Computed values

DFT (PBEsol) gives tetragonal ScSnTe (P4/nmm, #129) (+1% equibiaxial strain in (001), other strain components zero) (remark: without LO-TO splitting) a highest zone-center phonon frequency of 194 cm⁻¹.
DFT (r2SCAN) gives tetragonal ordered PtSe0.25S0.75 (P-4m2, #115) (remark: without LO-TO splitting) a highest zone-center phonon frequency of 460 cm⁻¹.